DFT results

With r2SCAN meta-GGA, we obtain for rhombohedral Y2Ir3Si (R-3m, no. 166) a lightness in the CIE L*a*b* color space of 80, an a* (CIELAB colour) of -2, a CIE b* of 3 and a C*_ab of 4.
With r²SCAN+rVV10 shifted to the HSE06 gap, we obtain for triclinic C21H15NO3 (P-1, no. 2) a refractive index in the long-wavelength limit of 1.94, an optical permittivity ε_opt of 3.77, a refractive index at 589 nm of 2.08, a long-wavelength Δn of 0.607, a Δn at 589 nm of 0.793 and a photon energy at which the direct absorption coefficient reaches 1 μm⁻¹ of 2.75 eV.
With r²SCAN+rVV10 with HSE06 band edges, we obtain for a cubic BeTe(110)/rhombohedral RbSmS2(0001) stack (remark: 4f levels left out) a band offset VBM(BeTe) − VBM(RbSmS2) of -1.77 eV and a band offset CBM(BeTe) − CBM(RbSmS2) of -2.47 eV.
With r²SCAN+SOC, we obtain for tetragonal YFe2Co2 (I4/mmm, no. 139) a m_orb(Co) for M ∥ c of 0.065 μB and an orbital magnetic moment of cobalt with spins along the a axis of 0.059 μB.
With r2SCAN meta-GGA, we obtain for cubic CaLaAgAu (F-43m, no. 216) an elastic constant C11 of 84.4 GPa, an elastic constant C12 of 46.3 GPa and an elastic constant C44 of 22.9 GPa.
With revPBE, we obtain for eitelite Na2Mg(CO3)2 an effective isotropic shear modulus μ of 27.9 GPa, a Young's modulus (isotropic average) of 70.1 GPa, a ν (polycrystalline) of 0.258, an elastic stiffness c11 of 142 GPa, an elastic stiffness c12 of 36.0 GPa and an elastic stiffness c13 of 11.4 GPa.
With r2SCAN meta-GGA, we obtain for the amorphous SiO2/largely crystalline HfO2 stack with an Ta–Sr oxide layer, 75% Ta and 25% Sr (remark: a learned potential made the glass) a threshold-voltage change (ΔV_TH) of -0.465 V, an added thickness of 3.090 Å and an energy per cation relative to the crystalline oxide of -0.347 eV.
With r²SCAN+U, we obtain for trigonal CeNiNpO6 (P-31c, no. 163) a net magnetic moment μ of 0.11 μB per atom.
Calculations on monoclinic Li3ErSc2Se6 (C2/m, no. 12) with r2SCAN meta-GGA (remark: 4f levels left out) yield a formation energy relative to the convex hull of 4 meV atom⁻¹ and a ρ_calc of 4.88 g/cc.
Calculations on tetragonal MnPt5Sb (P4/mmm, no. 123) with r2SCAN meta-GGA yield a reflectivity for light of wavelength 450 nm of 64 %, a reflectivity for light of wavelength 550 nm of 65 %, a reflectivity for light of wavelength 633 nm of 64 % and a reflectivity for light of wavelength 650 nm of 64 %.
Calculations on nickel substituting for silver in orthorhombic silver thiophosphate (Pmn21, no. 31) (Wyckoff position 4b at (0.22, 0.3, 0.45), most favourable chemical potential limit for the defect) with r²SCAN with HSE06 band edges yield a formation energy at the VBM for charge state +1 of 0.18 eV, a formation energy at the VBM for charge state 0 of 0.85 eV and a formation energy at the VBM for charge state -1 of 2.68 eV.
Calculations on NaLi2F3 (I4/mmm) with GW (G₀W₀@HSE06) yield a calculated VBM–CBM gap of 10.59 eV.
Calculations on WMoRh2 (Pmm2) with r2SCAN meta-GGA yield a lightness in the CIE L*a*b* color space of 81, an a* (CIELAB colour) of 0.00, a CIE b* of -3 and a C*_ab of 3.
Calculations on aluminum substituting for zinc in orthorhombic ordered Mg0.5Zn0.5Se (Pmc21, no. 26) (Δμ at the growth limit of lowest defect ΔH_f) with r²SCAN+rVV10 with HSE06 band edges yield a formation energy at the VBM for charge state +1 of -1.86 eV, a formation energy at the VBM for charge state 0 of 1.09 eV and a formation energy at the VBM for charge state -1 of 4.37 eV.
Calculations on tetragonal erbium phosphate with r2SCAN meta-GGA yield an upper limit of the phonon spectrum of 1192 1/cm, a zone-center wavenumber ν_LO of the highest longitudinal mode of 1192 1/cm, a mean phonon frequency of 483 1/cm, a first-moment Debye temperature of 926 K, a widest phononic band gap of 300 1/cm and a vibrational energy at 0 K of 89.8 meV atom⁻¹.
With DFT (PBEsol), we obtain for rhombohedral ordered Cd0.4Zn0.6S0.2Se0.8 (R3m, no. 160) a min. optical phonon freq. at Γ (imag. as negative) of 28.28 1/cm.
Calculations on MgAgAs-type ErPdSb with r2SCAN meta-GGA yield an energy spacing of the two uppermost valence bands of 0.00 eV.
With r2SCAN meta-GGA, we obtain for tetragonal ScNbSi2O8 (I-4m2, no. 119) (T = 600 K) a lattice thermal conductivity (κ_l) along [100] of 7.3 W/mK, a LTC along the b-axis of 7.3 W/mK and a κ_L,c of 8.5 W/mK.
Experimentally, BP (F-43m) has a formation enthalpy of -27.6 kcal/mol (cubic, 298 K). With DFT (PBEsol), we obtain for zinc-blende BP (F-43m) a formation energy from the elements of -0.44 eV per atom.
Calculations on electrons in the conduction band of y-yttrium disilicate with HSE06+SOC yield a 900 K Seebeck coefficient when doped to 1e+18 carriers per cubic centimeter of -579 μV/K, a 900 K Seebeck coefficient when doped to 1e+19 carriers per cubic centimeter of -382 μV/K, a 900 K Seebeck coefficient when doped to 1e+20 carriers per cubic centimeter of -195 μV/K and a 900 K Seebeck coefficient when doped to 1e+21 carriers per cubic centimeter of -66 μV/K.
With r2SCAN meta-GGA, we obtain for Ba2Mg6PdGa (R-3m) a principal component of the electric field gradient at the gallium site of 0.03 ×10²¹ V/m².
With r2SCAN meta-GGA, we obtain for rhombohedral Hf2MoAl3 (R-3m, no. 166) a magnitude of the Mo quadrupole coupling constant of 3.81 MHz, a highest Mo NQR frequency of 1.14 MHz, a principal component of the electric field gradient at the aluminum site of -2.97 ×10²¹ V/m², an EFG asymmetry (Al) of 0.06, a magnitude of the Al quadrupole coupling constant of 10.5 MHz and a highest Al NQR frequency of 3.16 MHz.
Calculations on cubic FrBH4 (F-43m, no. 216) with r2SCAN meta-GGA yield a mean Bader atomic volume of francium of 44.1 Å^3, a mean Bader atomic volume of boron of 4.1 Å^3 and a mean Bader atomic volume of hydrogen of 12.5 Å^3.
With r2SCAN meta-GGA, we obtain for rhombohedral Rb2Sr(CO3)2 (R-3m, no. 166) a magnitude of the O quadrupole coupling constant of 7.57 MHz and a highest O NQR frequency of 2.01 MHz.
Calculations on triclinic potassium orthogermanate (P-1, no. 2) with r2SCAN meta-GGA yield a conduction-band effective mass of 0.47 m_0.
Calculations on tetragonal Sc2GaSi2 (P4/mbm, no. 127) with r2SCAN meta-GGA yield a real permittivity ε′ at 633 nm of 8.2 and an imaginary dielectric function ε_2(633 nm) of 24.
With r²SCAN+D3(BJ), we obtain for orthorhombic C2N2Te3 (Pnma, no. 62) (biaxially strained by +2.4% in the (100) plane) (remark: doubtful) a hole eff. mass (directional harmonic avg.) of 1.531 m_0.
With r2SCAN meta-GGA, we obtain for monoclinic ZrTi5N6 (C2/m, no. 12) a lightness in the CIE L*a*b* color space of 88, an a* (CIELAB colour) of -7, a CIE b* of 53 and a C*_ab of 54.
Calculations on Hf2N2S (P-3m1) with r2SCAN meta-GGA yield a lattice constant a of 3.569 Å, a cell parameter along the c axis of 6.400 Å, a ρ_calc of 9.809 g/cc, a mean nearest-neighbour distance of 2.246 Å, a minimum distance from S to its nearest neighbors of 2.803 Å and a largest S–ligand distance in the first coordination shell of 3.119 Å.
With r2SCAN meta-GGA, we obtain for orthorhombic Ti2Co2Sn (Cmmm, no. 65) a principal component of the electric field gradient at the titanium site of 3.53 ×10²¹ V/m², an EFG asymmetry (Ti) of 0.98, a magnitude of the Ti quadrupole coupling constant of 21.1 MHz, a highest Ti NQR frequency of 4.05 MHz, a principal component of the electric field gradient at the cobalt site of 6.90 ×10²¹ V/m² and an EFG asymmetry (Co) of 0.14.
With r2SCAN meta-GGA, we obtain for tetragonal Sc2PtAg (P4/mmm, no. 123) an ε_2 at 3 eV excluding the intraband (Drude) term of 5.5 and an ε_2 at 5 eV excluding the intraband (Drude) term of 11.
With r²SCAN+rVV10 shifted to the HSE06 gap, we obtain for KHg2SeBr8 (P-1) a refractive index in the long-wavelength limit of 2.28, an optical permittivity ε_opt of 5.18, a refractive index at 589 nm of 2.61, a long-wavelength Δn of 0.195, a Δn at 589 nm of 0.126 and a photon energy at which the direct absorption coefficient reaches 1 μm⁻¹ of 1.41 eV.